Simulation summary

formula & space group & method & remark & result \\
\hline
SrLa₄O₆ & C2/m & r²SCAN & - & magnetic moment per formula unit 0.00 μB \\
ScTi₂Co₃ & P4/mmm & PBEsol & - & total spin moment 1.31 μB/formula unit \\
SrCaSn & Pnma & r²SCAN & - & total spin moment 0.00 μB/formula unit \\
LaSn₃P₃ & C2/m & HSE06 & - & magnetic moment 0.00 μB/formula unit \\
InTi₄NbO₄Te₂ & P4/mmm & PBEsol & - & net moment 0.00 μB/formula unit \\
zinc-blende CdS & - & HSEsol & - & total magnetic moment 0.00 μB per formula unit \\
AgMnHf₂F₁₁ & C2/m & r²SCAN & another spin order may be lower & magnetic moment 5.00 μB/formula unit \\
Y₂Ir₃Ge₅ & P4/mnc & r²SCAN & - & total magnetic moment per formula unit 0.00 μB \\
Ba₂AgHfAsO₃ & P4/nmm & r²SCAN & - & net magnetic moment 0.00 μB per formula unit \\
Li₂Ni₂Ga₃ & R-3m & r²SCAN & - & net magnetic moment per f.u. 0.00 Bohr magnetons \\
Co₂Ni₂PdAs & Cmcm & r²SCAN & - & total spin moment 4.41 μB/formula unit \\
ScCu₄In & F-43m & LDA & - & magnetic moment 0.00 μB per formula unit \\
Mg₂ZnCuO₄ & Pm & PBEsol & another spin order may be lower & total spin moment 0.95 μB/formula unit \\
Ca₄SbI₅ & Cmmm & r²SCAN+D3 & - & total magnetic moment 0.00 μB per formula unit \\
Pb₂TeI₂ & P3m1 & vdW-DF3-opt2 & - & magnetic moment 0.00 μB/formula unit \\
SrRhF8 & P-1 & r²SCAN & - & total spin moment per formula unit 0.00 μB \\